DFT results

| crystal | space group | theory | result |
|---|---|---|---|
| RbTiI3 | P63/mmc, No. 194 | r2SCAN+rVV10 | unit cell volume (Z = 2) 377.5 Å³; volume per atom 37.75 Å³ |
| Cs4Li2Cu5GaF24 | P2/m, No. 10 | r2SCAN+U | unit cell volume (36 atoms) 520.2 Å³ |
| orthorhombic perovskite SrSnO3 | Pnma, No. 62 | r2SCAN meta-GGA | unit cell volume 265.2 Å³; number of atoms in the cell 20 |
| ZnAl2TaS6 | P2/c | r2SCAN+rVV10 | unit cell volume 1470 Å³; number of formula units Z 8 |
| Sn5O8 | P21/c | r2SCAN+rVV10 | unit cell volume 734.8 Å³; number of formula units Z 4 |
| Ba3Au4Ge4 | Immm | r2SCAN meta-GGA | unit cell volume (Z = 2) 563.9 Å³ |
| Pt2ZnPb2 | P-3m1, No. 164 | DFT-LDA | unit cell volume (Z = 1) 104.3 Å³ |
| Fe7Si4O16 | P21/c | r2SCAN+U | unit cell volume (54 atoms) 592.9 Å³ |